ZnGe13Si17P (space group P1) by r2SCAN => energy above hull 50 meV/atom, cohesive energy 4.18 eV/atom, states at Fermi level 0.15 per eV per atom, unenhanced Sommerfeld coefficient 11.2 mJ/(mol K²), density 3.73 g/cm³
rhombohedral La2Mg12Ag5 (space group R-3m) by r2SCAN => energy above hull 28 meV/atom, cohesive energy 2.41 eV/atom, states at Fermi level 0.53 per eV per atom, unenhanced Sommerfeld coefficient 23.9 mJ/(mol K²), density 4.35 g/cm³